Calculated properties

[DFT-r2SCAN] monoclinic potassium lithium cadmium fluoride K₂Li₂CdF₆ (#12): DOS effective mass md* of the conduction band = 0.65 mₑ, effective density of states in the conduction band at room temperature = 1.3e+19 cm^-3, ΔE to next CB = 3.41 eV, effective mass of holes = 4.3 mₑ, hole density-of-states effective mass = 8.6 mₑ, NV (300 K) = 6.4e+20 cm^-3
[DFT-r2SCAN] monoclinic calcium metaniobate (CaNb₂O₆) (#12), (001) face, outermost layer a half layer of Ca, subsurface O, from the bulk band edges: E_vac − E_CBM = 1.41 eV
[MGGAC] monoclinic BeZn₃S₂Se₂ (#6): calculated Eg^dir = 3.028 eV
[DFT-r2SCAN] monoclinic Sr-Mg-Zn compound SrMg₉Zn₃ (#12): lightness (L*) = 92, a* (CIELAB colour) = 0.00, b* coordinate in CIELAB colour space = 0.00, C*ab = 0.00
[DFT-r2SCAN] La4Rh3Pd (Pmm2): shear modulus = 18.4 GPa, modulus of elasticity in tension = 51.2 GPa, transverse contraction ratio = 0.39, mass density = 8.38 g cm⁻³, B = 78.4 GPa, universal anisotropy factor AU = 1.1
[revTPSS] Al4Zr2C5 (C2/m), Mo substituting for Zr, 1 in 6: density of states N(E) averaged over approximately EF ± 0.4 eV = 0.197 states/eV per atom
[r2SCAN shifted to the HSE06 gap] orthorhombic Ag₂GeSeS₂ (#36): refractive index extrapolated to infinite wavelength = 2.70, clamped-ion dielectric permittivity ε(∞) = 7.29, n(589 nm) = 3.06, long-wavelength birefringence = 0.177, 589 nm birefringence = 0.173, photon energy hν at the 1 per micron onset of direct absorption = 1.51 eV
[DFT-r2SCAN] triclinic lead zirconium tantalum oxide Pb₄Zr₂Ta₂O₁₃ (#1): clamped-ion dielectric permittivity ε(∞) = 5.48, refractive index = 2.34, linear birefringence = 0.040, sub-bandgap reflectance = 0.161, electronic dipole polarizability = 44.6 Å³ per formula unit, highest polar LO phonon frequency = 863 cm^-1